First-principles data

When 3R graphite (C) is calculated with GFN1-xTB (tight binding), the cell volume (hexagonal axes) is 51.26 Å³, the number of atoms in the cell is 6 and the volume per atom is 8.543 Å³.
We ran MACE-MPA-0 (machine-learned potential) on monoclinic intermetallic Ti₂Ni₂Zn₃ (No. 12) and found that its cell volume is 196.3 Å³ and its number of atoms in the cell is 14.